Ru2Sb2Sr in I4/mmm, #139 / DFT-r2SCAN / shear modulus: 47.4 GPa / tensile modulus: 120 GPa / Poisson's ratio (μ): 0.27 / density ρ: 7.81 g/cc / bulk modulus −V(∂P/∂V): 83.7 GPa / universal elastic anisotropy index: 0.38
LiTiO2 in P-4m2 / DFT-r2SCAN / shear modulus: 94 GPa / tensile modulus: 230 GPa
Ca2MgN6Na4Si2 in C2/m, #12 / DFT-r2SCAN / shear modulus: 57 GPa / tensile modulus: 143 GPa
Ba2Ga4SnZn3 in P-4m2, #115 / DFT-r2SCAN / shear modulus: 27.8 GPa / tensile modulus: 70.6 GPa / Poisson's ratio (μ): 0.27 / density ρ: 6.30 g/cc / bulk modulus −V(∂P/∂V): 51.7 GPa
O4Sn3 in P42/mbc, #135 / DFT-r2SCAN / shear modulus: 20.1 GPa / tensile modulus: 54.8 GPa / Poisson's ratio (μ): 0.36 / density ρ: 5.96 g/cc / bulk modulus −V(∂P/∂V): 64.3 GPa / universal elastic anisotropy index: 9.2
La6P2Se3Te in C2/m, #12 / r²SCAN+rVV10 / shear modulus: 39.5 GPa / tensile modulus: 100 GPa / Poisson's ratio (μ): 0.27 / density ρ: 6.04 g/cc / bulk modulus −V(∂P/∂V): 72.2 GPa / universal elastic anisotropy index: 1.8
GeHf2O8Zr in I-42m, #121 / r²SCAN+rVV10 / shear modulus: 52 GPa / tensile modulus: 146 GPa
GaLi2Zn in P-43m, #215 / DFT-r2SCAN / shear modulus: 31 GPa / tensile modulus: 77 GPa